1. Ag₅Ba₅Zn₂ (space group C2/m): r2SCAN calculated band gap 0.00 eV
2. AlLa₂Si₂ (space group Pbam): r2SCAN colour CIELAB (L*) 79, colour CIELAB (a*) 0.00, colour CIELAB (b*) 4, colour CIELAB (C*) 4
3. MoPt₂Ti (space group Pmma): r2SCAN density 14.36 g/cm³, energy above competing phases 141 meV/atom, cohesive energy 6.02 eV/atom, states at Fermi level 0.86 per eV per atom
4. AlPtV (space group P6₃/mmc), NSP calculation: LDA volume 13.8 Å³/atom
5. RbZn2MnCl8 (space group P-1): r2SCAN+U+rVV10 electrons per atom (filled shells, Rb 4p) 6.0, band centre from the valence band top (filled shells, Rb 4p) -8.87 eV, electrons per atom (filled shells, Zn 3d) 10, band centre from the valence band top (filled shells, Zn 3d) -5.48 eV, electrons per atom (filled shells, Mn 3d) 5.1, band centre from the valence band top (filled shells, Mn 3d) -3.97 eV
6. C18H15ClF3NO (space group P1): r2SCAN+rVV10 electron effective mass 1.93 m_e
7. N₆S₂TeTi₆ (space group P-31m): PBEsol bulk modulus 163 GPa
8. ordered In₀.₃₇₅Ga₀.₆₂₅P (space group Fmm2), silicon dopant on a gallium site (site 3 of 4), with 10% silicon: HSE06 calculated widest gap near the Fermi level 1.676 eV, calculated gap between filled and empty levels 0.000 eV
9. cubic PbS (111) covered by orthorhombic CuSbS₂ (001): r2SCAN+rVV10 with HSE06 band edges valence offset (film less substrate) -0.97 eV
10. Cs₃Er₂NpS₆ (space group C2/m): HSE06 (remark: 4f levels left out) calculated least direct gap 1.82 eV
11. Hf₅S₈ (space group C2/m): r2SCAN reflectance (450 nm) 23 %, reflectance (550 nm) 14 %, reflectance (633 nm) 27 %, reflectance (650 nm) 30 %
12. Cu3Al (space group I4/mmm): SG4 volume 12.0 Å³/atom